First-principles data

Compound, Space group, Method, Result
La₃Ir₄Ge₄, I4̄3m, r2SCAN, calculated density 10.75 g/cm3; energy relative to competing phases 99 meV atom⁻¹; cohesive energy 5.90 eV atom⁻¹; density of states at the Fermi level 0.51 per eV per atom
MoAg, P4/nmm, r2SCAN, heat of formation 0.45 eV atom⁻¹
Ca₁₃Mg₈Te₇O₄₂, R3, "r2SCAN, for one domain at 0 K", magnitude of the longitudinal piezoelectric coefficient d_33 along c 13.7 pC/N
ZrCu2Hg, Fm-3m, r2SCAN, heat of formation -0.15 eV atom⁻¹